compound & theory & remark & result \\
\hline
PtSTe/ZrNCl bilayer & HSE06 with r2SCAN's spin-orbit shift & unreliable, as it has next to no gap & theoretical band gap E$_{g}$ of ZrNCl 2.88 eV; theoretical band gap E$_{g}$ of PtSTe 1.23 eV \\
YOBr/WSTe bilayer & HSE06 with r2SCAN's spin-orbit shift & - & theoretical band gap E$_{g}$ of WSTe 1.65 eV; theoretical band gap E$_{g}$ of YOBr 5.89 eV \\
SnSe$_{2}$/Mo$_{x}$W$_{1-x}$Te$_{2}$ (x = 0.5) bilayer & HSE06 with r2SCAN's spin-orbit shift & unreliable, as it has next to no gap & theoretical band gap E$_{g}$ of Mo$_{0.5}$W$_{0.5}$Te$_{2}$ 1.286 eV; theoretical band gap E$_{g}$ of SnSe$_{2}$ 1.452 eV \\
PtSe$_{2}$/ZrS$_{2}$ bilayer & HSE06 with r2SCAN's spin-orbit shift & - & theoretical band gap E$_{g}$ of ZrS$_{2}$ 1.98 eV; theoretical band gap E$_{g}$ of PtSe$_{2}$ 1.74 eV \\
ZrSSe on WS2 & HSE06 with r2SCAN's spin-orbit shift & - & theoretical band gap E$_{g}$ of WS$_{2}$ 2.044 eV; theoretical band gap E$_{g}$ of ZrSSe 1.376 eV \\
CdCl$_{2}$/PdSe$_{2}$ bilayer & HSE06 with r2SCAN's spin-orbit shift & - & theoretical band gap E$_{g}$ of PdSe$_{2}$ 2.25 eV; theoretical band gap E$_{g}$ of CdCl$_{2}$ 5.39 eV \\
MoSeTe/MoS$_{2}$ bilayer & HSE06 with r2SCAN's spin-orbit shift & - & theoretical band gap E$_{g}$ of MoS$_{2}$ 2.07 eV; theoretical band gap E$_{g}$ of MoSeTe 1.59 eV \\
Sb$_{2}$Te$_{3}$/PtSTe bilayer & HSE06 with r2SCAN's spin-orbit shift & - & theoretical band gap E$_{g}$ of PtSTe 1.230 eV; theoretical band gap E$_{g}$ of Sb$_{2}$Te$_{3}$ 0.718 eV \\
SnSb$_{2}$Te$_{4}$/GeS bilayer & HSE06 with r2SCAN's spin-orbit shift & - & theoretical band gap E$_{g}$ of GeS 2.38 eV; theoretical band gap E$_{g}$ of SnSb$_{2}$Te$_{4}$ 0.585 eV \\
WTeSe/MgAl$_{2}$Se$_{4}$ bilayer & HSE06 with r2SCAN's spin-orbit shift & - & theoretical band gap E$_{g}$ of MgAl$_{2}$Se$_{4}$ 2.101 eV; theoretical band gap E$_{g}$ of WTeSe 1.493 eV \\
PtSe$_{2}$/Mo$_{x}$W$_{1-x}$Se$_{2}$ (x = 0.5) bilayer & HSE06 with r2SCAN's spin-orbit shift & - & theoretical band gap E$_{g}$ of Mo$_{0.5}$W$_{0.5}$Se$_{2}$ 1.76 eV; theoretical band gap E$_{g}$ of PtSe$_{2}$ 1.74 eV \\
Mg(OH)$_{2}$/SnS$_{2}$ bilayer & HSE06 with r2SCAN's spin-orbit shift & unreliable, as it has next to no gap & theoretical band gap E$_{g}$ of SnS$_{2}$ 2.46 eV; theoretical band gap E$_{g}$ of Mg(OH)$_{2}$ 4.69 eV \\
MoTe$_{2}$/PtSeS bilayer & HSE06 with r2SCAN's spin-orbit shift & - & theoretical band gap E$_{g}$ of PtSeS 2.11 eV; theoretical band gap E$_{g}$ of MoTe$_{2}$ 1.37 eV \\
Mo$_{x}$W$_{1-x}$Se$_{2}$ (x = 0.25)/HfSSe bilayer & HSE06 with r2SCAN's spin-orbit shift & - & theoretical band gap E$_{g}$ of HfSSe 1.41 eV; theoretical band gap E$_{g}$ of Mo$_{0.25}$W$_{0.75}$Se$_{2}$ 1.74 eV \\
SnSe2 on ZrS3 & HSE06 with r2SCAN's spin-orbit shift & - & theoretical band gap E$_{g}$ of ZrS$_{3}$ 2.01 eV; theoretical band gap E$_{g}$ of SnSe$_{2}$ 1.45 eV \\
PbI$_{2}$/BiTeI bilayer & HSE06 with r2SCAN's spin-orbit shift & - & theoretical band gap E$_{g}$ of BiTeI 1.17 eV; theoretical band gap E$_{g}$ of PbI$_{2}$ 2.54 eV \\
MgCl$_{2}$/GeSe bilayer & HSE06 with r2SCAN's spin-orbit shift & - & theoretical band gap E$_{g}$ of GeSe 1.82 eV; theoretical band gap E$_{g}$ of MgCl$_{2}$ 7.44 eV \\
GaS on WSeTe & HSE06 with r2SCAN's spin-orbit shift & - & theoretical band gap E$_{g}$ of WSeTe 1.493 eV; theoretical band gap E$_{g}$ of GaS 3.297 eV \\
WSSe on ZrSeS & HSE06 with r2SCAN's spin-orbit shift & - & theoretical band gap E$_{g}$ of ZrSeS 1.38 eV; theoretical band gap E$_{g}$ of WSSe 1.90 eV \\